DFT results

crystal & symmetry & case & method & 4-phonon to total scattering rate ratio for heat-carrying modes (phonon BTE, r2SCAN, 300 K) [%] & r2SCAN BTE mean free path Λ_50 at 50% thermal conductivity accumulation at 300 K [nm] \\
\hline
InSiS3 & R-3 & temperature: 300 & r2SCAN+rVV10 & 6.3 & 78.2 \\
SrCaCo2N2 & P-4m2 & temperature: 300 & r²SCAN & 6.2 & 27.5 \\